{"compound": "BiIn₂Se₄", "space_group": "Imma", "method": "r2SCAN+rVV10", "absorption cross section per unit volume of a small sphere in water from 400 to 700 nm [μm²/μm³]": 6.4, "absorption cross section per unit volume of a small sphere in water from 700 to 1350 nm [μm²/μm³]": 6.3}
{"compound": "Sr4NiGa3", "space_group": "Pmm2", "method": "r²SCAN", "absorption cross section per unit volume of a small sphere in water from 400 to 700 nm [μm²/μm³]": 28, "absorption cross section per unit volume of a small sphere in water from 700 to 1350 nm [μm²/μm³]": 7.9}
{"compound": "BaAu₄Ga", "space_group": "C2/m", "method": "r²SCAN", "absorption cross section per unit volume of a small sphere in water from 400 to 700 nm [μm²/μm³]": 28, "absorption cross section per unit volume of a small sphere in water from 700 to 1350 nm [μm²/μm³]": 4.4}
{"compound": "CaGe₃", "space_group": "I4/mmm", "method": "r²SCAN", "absorption cross section per unit volume of a small sphere in water from 400 to 700 nm [μm²/μm³]": 13, "absorption cross section per unit volume of a small sphere in water from 700 to 1350 nm [μm²/μm³]": 3.0}
{"compound": "Ta₁₃Mo₃", "space_group": "Amm2", "method": "r²SCAN", "absorption cross section per unit volume of a small sphere in water from 400 to 700 nm [μm²/μm³]": 14, "absorption cross section per unit volume of a small sphere in water from 700 to 1350 nm [μm²/μm³]": 5.5}
{"compound": "Sc₂Re₃Al", "space_group": "P6₃/mmc", "method": "r²SCAN", "absorption cross section per unit volume of a small sphere in water from 400 to 700 nm [μm²/μm³]": 11, "absorption cross section per unit volume of a small sphere in water from 700 to 1350 nm [μm²/μm³]": 4.7}
{"compound": "ZrTa₃Co₂", "space_group": "Fmm2", "method": "r²SCAN", "absorption cross section per unit volume of a small sphere in water from 400 to 700 nm [μm²/μm³]": 12, "absorption cross section per unit volume of a small sphere in water from 700 to 1350 nm [μm²/μm³]": 3.7}
{"compound": "PdAuZnIn", "space_group": "F4̄3m", "method": "r²SCAN", "absorption cross section per unit volume of a small sphere in water from 400 to 700 nm [μm²/μm³]": 27, "absorption cross section per unit volume of a small sphere in water from 700 to 1350 nm [μm²/μm³]": 1.1}
{"compound": "CoGa₃", "space_group": "Cmcm", "method": "r²SCAN", "absorption cross section per unit volume of a small sphere in water from 400 to 700 nm [μm²/μm³]": 6.7, "absorption cross section per unit volume of a small sphere in water from 700 to 1350 nm [μm²/μm³]": 2.7}
{"compound": "Sc₆CuAu₅", "space_group": "Cmmm", "method": "r²SCAN", "absorption cross section per unit volume of a small sphere in water from 400 to 700 nm [μm²/μm³]": 26, "absorption cross section per unit volume of a small sphere in water from 700 to 1350 nm [μm²/μm³]": 9.0}
{"compound": "CuAu₆Al", "space_group": "I4/mmm", "method": "r²SCAN", "absorption cross section per unit volume of a small sphere in water from 400 to 700 nm [μm²/μm³]": 27, "absorption cross section per unit volume of a small sphere in water from 700 to 1350 nm [μm²/μm³]": 1.6}
{"compound": "Tl₄SeS₂", "space_group": "Cmcm", "method": "r2SCAN+rVV10", "absorption cross section per unit volume of a small sphere in water from 400 to 700 nm [μm²/μm³]": 9.8, "absorption cross section per unit volume of a small sphere in water from 700 to 1350 nm [μm²/μm³]": 4.0}
{"compound": "Mg₃InGa₂", "space_group": "P4/mmm", "method": "r²SCAN", "absorption cross section per unit volume of a small sphere in water from 400 to 700 nm [μm²/μm³]": 8.2, "absorption cross section per unit volume of a small sphere in water from 700 to 1350 nm [μm²/μm³]": 2.2}
{"compound": "HfNb₃Al₂C₂", "space_group": "P3m1", "method": "r²SCAN", "absorption cross section per unit volume of a small sphere in water from 400 to 700 nm [μm²/μm³]": 12, "absorption cross section per unit volume of a small sphere in water from 700 to 1350 nm [μm²/μm³]": 5.2}
{"compound": "Hf₃ZrAl₈", "space_group": "P3m1", "method": "r²SCAN", "absorption cross section per unit volume of a small sphere in water from 400 to 700 nm [μm²/μm³]": 11, "absorption cross section per unit volume of a small sphere in water from 700 to 1350 nm [μm²/μm³]": 3.9}
{"compound": "Rh₂IrGa₄", "space_group": "Cmmm", "method": "r²SCAN", "absorption cross section per unit volume of a small sphere in water from 400 to 700 nm [μm²/μm³]": 18, "absorption cross section per unit volume of a small sphere in water from 700 to 1350 nm [μm²/μm³]": 6.8}
{"compound": "ScCu₂Ge₂", "space_group": "P4/nmm", "method": "r²SCAN", "absorption cross section per unit volume of a small sphere in water from 400 to 700 nm [μm²/μm³]": 14, "absorption cross section per unit volume of a small sphere in water from 700 to 1350 nm [μm²/μm³]": 4.0}
{"compound": "Ba₂AgIn₃Ge₄", "space_group": "P4̄m2", "method": "r²SCAN", "absorption cross section per unit volume of a small sphere in water from 400 to 700 nm [μm²/μm³]": 14, "absorption cross section per unit volume of a small sphere in water from 700 to 1350 nm [μm²/μm³]": 5.9}
{"compound": "Pd₄AlGe", "space_group": "Pmc2₁", "method": "r²SCAN", "absorption cross section per unit volume of a small sphere in water from 400 to 700 nm [μm²/μm³]": 18, "absorption cross section per unit volume of a small sphere in water from 700 to 1350 nm [μm²/μm³]": 4.6}
{"compound": "Sc₈P₃OS₃", "space_group": "R3̄m", "method": "r²SCAN", "absorption cross section per unit volume of a small sphere in water from 400 to 700 nm [μm²/μm³]": 23, "absorption cross section per unit volume of a small sphere in water from 700 to 1350 nm [μm²/μm³]": 12}
{"compound": "SrCa₂Cu₆", "space_group": "P6/mmm", "method": "r²SCAN", "absorption cross section per unit volume of a small sphere in water from 400 to 700 nm [μm²/μm³]": 24, "absorption cross section per unit volume of a small sphere in water from 700 to 1350 nm [μm²/μm³]": 9.0}
{"compound": "Ti₃FeB₇", "space_group": "Cmcm", "method": "r²SCAN", "absorption cross section per unit volume of a small sphere in water from 400 to 700 nm [μm²/μm³]": 13, "absorption cross section per unit volume of a small sphere in water from 700 to 1350 nm [μm²/μm³]": 5.3}
{"compound": "In₃Sn", "space_group": "P4/mmm", "method": "r²SCAN", "absorption cross section per unit volume of a small sphere in water from 400 to 700 nm [μm²/μm³]": 4.2, "absorption cross section per unit volume of a small sphere in water from 700 to 1350 nm [μm²/μm³]": 1.2}
{"compound": "Zr₆GeAs₃P₂", "space_group": "C2/m", "method": "r²SCAN", "absorption cross section per unit volume of a small sphere in water from 400 to 700 nm [μm²/μm³]": 15, "absorption cross section per unit volume of a small sphere in water from 700 to 1350 nm [μm²/μm³]": 7.1}
{"compound": "SrAuZn2Ge", "space_group": "I4mm", "method": "r²SCAN", "absorption cross section per unit volume of a small sphere in water from 400 to 700 nm [μm²/μm³]": 13, "absorption cross section per unit volume of a small sphere in water from 700 to 1350 nm [μm²/μm³]": 8.3}
{"compound": "Ca₂MgScS₄", "space_group": "P2/m", "method": "r²SCAN", "absorption cross section per unit volume of a small sphere in water from 400 to 700 nm [μm²/μm³]": 4.3, "absorption cross section per unit volume of a small sphere in water from 700 to 1350 nm [μm²/μm³]": 21}
{"compound": "SrBi₂Sb", "space_group": "P4/mmm", "method": "r2SCAN+rVV10", "absorption cross section per unit volume of a small sphere in water from 400 to 700 nm [μm²/μm³]": 14, "absorption cross section per unit volume of a small sphere in water from 700 to 1350 nm [μm²/μm³]": 2.5}
{"compound": "Zr₅Pb₃Te", "space_group": "P6₃/mcm", "method": "r²SCAN", "absorption cross section per unit volume of a small sphere in water from 400 to 700 nm [μm²/μm³]": 12, "absorption cross section per unit volume of a small sphere in water from 700 to 1350 nm [μm²/μm³]": 5.4}
{"compound": "Zr₃PdS", "space_group": "Cmcm", "method": "r²SCAN", "absorption cross section per unit volume of a small sphere in water from 400 to 700 nm [μm²/μm³]": 18, "absorption cross section per unit volume of a small sphere in water from 700 to 1350 nm [μm²/μm³]": 4.5}
{"compound": "Li₃PrSb₂", "space_group": "P3̄m1", "method": "r²SCAN", "absorption cross section per unit volume of a small sphere in water from 400 to 700 nm [μm²/μm³]": 12, "absorption cross section per unit volume of a small sphere in water from 700 to 1350 nm [μm²/μm³]": 2.8}
{"compound": "PdPtAuSn", "space_group": "I4̄m2", "method": "r²SCAN", "absorption cross section per unit volume of a small sphere in water from 400 to 700 nm [μm²/μm³]": 19, "absorption cross section per unit volume of a small sphere in water from 700 to 1350 nm [μm²/μm³]": 7.3}